Computed values

Within Stillinger-Weber (force field), CdHgS2 (I-42d) is found to have a conventional cell volume of 399.7 Å³ and a number of formula units Z of 4.
Within rVV10, InGe2Te4 (R-3m) is found to have a unit cell volume (hexagonal axes) of 637.8 Å³, a number of formula units Z of 3 and a volume per atom of 30.37 Å³.
Within r2SCAN, MgZn3S4 (P-43m) is found to have a cell volume V of 162.2 Å³ and a number of formula units Z of 1.
Within HISS+SOC, SrSn4S5 (Immm) is found to have a unit cell volume (Z = 2) of 502.6 Å³.
Within PBE, Hf2GeO6 (P42/mnm) is found to have a cell volume (Z = 2) of 212.2 Å³.
Within r2SCAN+SOC, CaMgLa2 (Pmm2) is found to have a conventional cell volume (Z = 1) of 137.4 Å³ and a volume per atom of 34.34 Å³.
Sn2HfTiO6 (I4mm) was studied in SevenNet-0 (machine-learned potential), where its cell volume V equals 282.0 Å³, its number of atoms in the cell equals 20 and its volume per atom equals 14.10 Å³.
Within r2SCAN, full-Heusler Fe2TiSi is found to have a volume of the unit cell (Z = 4) of 179.8 Å³.
Within r2SCAN, VPd2 (Pnma) is found to have a unit cell volume (12 atoms) of 175.4 Å³.
rock-salt HfN was studied in r2SCAN, where its volume of the conventional unit cell (Z = 4) equals 91.84 Å³.
Within r2SCAN+rVV10, Cd2AuGaTe4 (I-4) is found to have a unit-cell volume of 512.6 Å³ and a number of atoms in the cell of 16.
Within PET-OMAD-S (machine-learned potential), GaAl3PSb3 (Pm) is found to have a volume of the conventional unit cell of 212.0 Å³ and a number of formula units Z of 1.
HfZrTiNi4As3P (Pm) was studied in MACE-MPA-0 (machine-learned potential), where its cell volume V equals 169.1 Å³ and its number of formula units Z equals 1.
Within LDA, RbW2O6 (Fd-3m) is found to have a cell volume V of 1073 Å³ and a number of atoms in the cell of 72.
Within HSE06, TlDyS2 (R-3m) is found to have a volume of the unit cell (hexagonal axes, Z = 3) of 315.0 Å³ and a volume per atom of 26.25 Å³.
K3B6O10Cl (R3m) was studied in rVV10, where its unit cell volume (hexagonal axes, 60 atoms) equals 786.0 Å³.
Within r2SCAN+rVV10, NaAlP2S6 (Fdd2) is found to have a volume of the conventional unit cell of 1820 Å³ and a number of atoms in the cell of 80.
Within PET-OMat-S (machine-learned potential), Sc2GaN3 (I4/mmm) is found to have a unit cell volume of 132.9 Å³ and a number of atoms in the cell of 12.
Hg2SeTe (I-42d) was studied in PET-OMAD-S (machine-learned potential), where its conventional cell volume equals 506.3 Å³ and its number of atoms in the cell equals 16.
Within vdW-DF3-opt1, HfMnIrGe (F-43m) is found to have a volume of the conventional unit cell of 232.5 Å³ and a number of formula units Z of 4.
In4PAsSb2 (Pmm2) was studied in r2SCAN, where its unit cell volume equals 247.7 Å³, its number of atoms in the cell equals 8 and its volume per atom equals 30.96 Å³.
Within r2SCAN+rVV10, AgPt2Se3 (P-3m1) is found to have a unit cell volume of 244.1 Å³, a number of atoms in the cell of 12 and a volume per atom of 20.34 Å³.
Within r2SCAN, Y4Co4In (C2/m) is found to have a unit-cell volume of 368.1 Å³ and a number of atoms in the cell of 18.
Within PBEsol, BaSr3AsSbBr2 (Pm) is found to have a unit cell volume of 280.0 Å³ and a number of formula units Z of 1.